Crystal  Symmetry  System  Functional  Result
tetragonal Y5FeTe4  #87  -  PBEsol+DMFT  electronic specific heat coefficient 28.26 mJ/(mol K²)
monoclinic Na3GdBr6  #14  -  r2SCAN+rVV10  S_vib(50 K) 96 J/(mol K); S_vib(100 K) 214 J/(mol K); S_vib(200 K) 368 J/(mol K); S_vib(298 K) 464 J/(mol K); S_vib(600 K) 636 J/(mol K); S_vib(1000 K) 763 J/(mol K)
rhombohedral Ca3Cd2As2Se2  #166  -  r2SCAN, harmonic, at constant volume  harmonic heat capacity CV at 298 K (r2SCAN) 216.0 J/(mol K)
rhombohedral Ba2LaAuO6  #148  element: Au  r2SCAN, harmonic, at constant volume  harmonic heat capacity CV at 298 K (r2SCAN) 208 J/(mol K)